- InGa$_5$BAs$_7$ in R3m, uniaxially strained by +3% along [0001]: r2SCAN lowest q = 0 optical phonon frequency ν$_{opt}$ (minus sign if imaginary) 34.64 cm-1
- FeCuAsI in P4/nmm: r²SCAN+rVV10 highest magnetic moment on any atom 3.25 μB, J$_s$ 0.00 T, abs(P(E$_F$)) 0.00 %, E(lowest non-FM order) − E(FM) -225 meV per magnetic atom
- Hg$_3$SbS$_4$ in P$\bar{4}$3m: optB88-vdW lowest q = 0 optical phonon frequency ν$_{opt}$ (minus sign if imaginary) 19.50 cm-1
- YIn$_8$ in I4/mmm: r2SCAN reflectance (λ = 450 nm) 84 %, reflectance (λ = 550 nm) 86 %, reflectance (λ = 633 nm) 85 %, reflectance (λ = 650 nm) 85 %